DFT-PBE run on scandium nickel boride ScNiB4 (Cmmm) finished: formation energy = -0.56 eV per atom
r2SCAN+rVV10 run on strontium hydride fluoride (SrHF) (F-43m) finished: formation energy = -2.46 eV per atom
r2SCANh run on Ba2La2MgTi3O12 (R-3m) finished: formation energy = -3.50 eV per atom
DFT-PBEsol run on KBa3 intermetallic (Fm-3m) finished: formation energy = 0.13 eV per atom
DFT (r2SCAN) run on MnPtP (Pnma) finished: formation energy = -0.53 eV per atom
DFT-PBE run on tetragonal Mn2RhSn (I-4m2) finished: formation energy = -0.14 eV per atom
DFT (r2SCAN) run on La2MgTiO6 (Pmma) finished: formation energy = -3.54 eV per atom
r2SCAN+rVV10 run on cesium thiocyanate (CsSCN) (Pnma) finished: formation energy = -0.58 eV per atom [lab value: formation enthalpy -50 kcal/mol (298 K, thiocyanate)]